Simulation summary

Formula	Space group	Case	Theory	Intragranular κ_lat along the a axis (grain size 100 nm) [W/mK]	b-axis lattice thermal conductivity of a single 100 nm grain [W/mK]	Lattice thermal conductivity κL of an individual 100 nm crystallite along the c axis [W/mK]
CdI2-type SiS₂	P3̄m1	temp. 300 K	r2SCAN+rVV10	24	24	1.2
CuGaSnSe₄	I4̄	temp. 600 K	r2SCAN+rVV10	1.6	1.6	1.8
CaZr(BO₃)₂	R3̄	temp. 300 K	r²SCAN	5.8	5.8	3.5
La₄N₂Te₂S	C2/m	temp. 600 K	r2SCAN+rVV10	1.2	2.3	0.95
MnPtS₄	C2/m	temp. 300 K	r2SCAN+rVV10	4.9	34	17
Ba₃LaInSe₆	R3̄c	temp. 300 K	r2SCAN+rVV10	0.89	0.89	1.3
Sr₃BiO₃Cl₃	Pnma	temp. 300 K	r²SCAN	1.1	1.1	0.57
MnFe(PO₄)₂	Pmn2₁	temp. 600 K	r2SCAN+U	2.5	2.0	2.0
Zn₂CoWO₆	R3	temp. 300 K	r2SCAN+U	1.9	1.9	1.8
Ni₂PdF₆	P4₂/mnm	temp. 300 K	r2SCAN+U	6.0	6.0	7.4
AlSiTe	R3̄m	temp. 600 K	r2SCAN+rVV10	8.8	8.8	0.60
NaSr₄Sb₃O₁₂	P2₁/c	temp. 600 K	r²SCAN	1.4	1.4	1.4